Crystal  Space group  Method  Remark  Enthalpy of formation [eV per atom]
KNiO2  C2/m  r2SCAN+U  -  -1.25
Cu44Sr7As23  #225  r2SCAN  -  -0.29
PtRuFeV  #47  r2SCAN  -  -0.34
Ca4N4SeS  #5  LDA  -  -1.37
BeLi4O3  #9  r2SCAN  -  -2.21
Nb4Ni2S8TeSe3  #1  PET-OMat-S (machine-learned potential)  doubtful: it includes the strain energy of another functional's geometry  -0.74
Zn3Pd2Ti2  #12  r2SCAN  -  -0.41
Zn2Ru5B4  #55  r2SCAN  -  -0.26
FeGaO4  P21/c  rMS-RPBEl  not the ground state; doubtful: it includes the strain energy of another functional's geometry  -1.12
Al6ZnPd5  #10  r2SCAN  -  -0.74
PdCs2Sb2  #63  r2SCAN+rVV10  -  -0.62
GaAu2Ba  #166  r2SCAN  -  -0.61